DFT results

Q: What does r2SCAN+rVV10 give for Au1 Cs3 Te2 [R-3c]?
A: The heat capacity at constant volume (50 K) is 112.2 J/(mol K), the heat capacity at constant volume (100 K) is 136.8 J/(mol K), the heat capacity at constant volume (200 K) is 145.8 J/(mol K), the heat capacity at constant volume (298 K) is 148.2 J/(mol K), the heat capacity at constant volume (600 K) is 149.4 J/(mol K) and the heat capacity at constant volume (1000 K) is 149.4 J/(mol K).

Q: What does r2SCAN give for Li1 Rh1 S2 [P-3m1]?
A: The heat capacity at constant volume (50 K) is 10.8 J/(mol K), the heat capacity at constant volume (100 K) is 40.8 J/(mol K), the heat capacity at constant volume (200 K) is 76.0 J/(mol K), the heat capacity at constant volume (298 K) is 88.0 J/(mol K), the heat capacity at constant volume (600 K) is 96.8 J/(mol K) and the heat capacity at constant volume (1000 K) is 98.8 J/(mol K).

Q: What does r2SCAN give for As3 Sb1 Si2 Zn2 [C2]?
A: The heat capacity at constant volume (50 K) is 52.8 J/(mol K), the heat capacity at constant volume (100 K) is 109.6 J/(mol K), the heat capacity at constant volume (200 K) is 163.2 J/(mol K), the heat capacity at constant volume (298 K) is 180.8 J/(mol K), the heat capacity at constant volume (600 K) is 194.4 J/(mol K) and the heat capacity at constant volume (1000 K) is 197.6 J/(mol K).

Task: estimate the r2SCAN result for F6 Mg1 Zn2 [P-31m].
Answer: heat capacity at constant volume (50 K) 27.0 J/(mol K), heat capacity at constant volume (100 K) 83.7 J/(mol K), heat capacity at constant volume (200 K) 160.2 J/(mol K), heat capacity at constant volume (298 K) 190.8 J/(mol K), heat capacity at constant volume (600 K) 215.1 J/(mol K) and heat capacity at constant volume (1000 K) 221.4 J/(mol K)

Task: estimate the r2SCAN result for strontium trisulfide (SrS3) [P-421m].
Answer: heat capacity at constant volume (50 K) 29.2 J/(mol K), heat capacity at constant volume (100 K) 59.2 J/(mol K), heat capacity at constant volume (200 K) 82.4 J/(mol K), heat capacity at constant volume (298 K) 90.8 J/(mol K), heat capacity at constant volume (600 K) 97.2 J/(mol K) and heat capacity at constant volume (1000 K) 98.8 J/(mol K)

Task: estimate the r2SCAN result for SrZrSi3O9 [P-6c2].
Answer: heat capacity at constant volume (50 K) 36 J/(mol K), heat capacity at constant volume (100 K) 94 J/(mol K), heat capacity at constant volume (200 K) 178 J/(mol K), heat capacity at constant volume (298 K) 230 J/(mol K), heat capacity at constant volume (600 K) 304 J/(mol K) and heat capacity at constant volume (1000 K) 330 J/(mol K)

Task: estimate the r2SCAN+rVV10 result for dicesium tetrabromocuprate (Cs2CuBr4) [Pnma].
Answer: heat capacity at constant volume (50 K) 114.1 J/(mol K), heat capacity at constant volume (100 K) 149.1 J/(mol K), heat capacity at constant volume (200 K) 166.6 J/(mol K), heat capacity at constant volume (298 K) 170.8 J/(mol K), heat capacity at constant volume (600 K) 173.6 J/(mol K) and heat capacity at constant volume (1000 K) 174.3 J/(mol K)

Task: estimate the r2SCAN result for As1 Rh1 Te1 [P213].
Answer: heat capacity at constant volume (50 K) 15.9 J/(mol K), heat capacity at constant volume (100 K) 44.4 J/(mol K), heat capacity at constant volume (200 K) 64.8 J/(mol K), heat capacity at constant volume (298 K) 69.9 J/(mol K), heat capacity at constant volume (600 K) 73.5 J/(mol K) and heat capacity at constant volume (1000 K) 74.4 J/(mol K)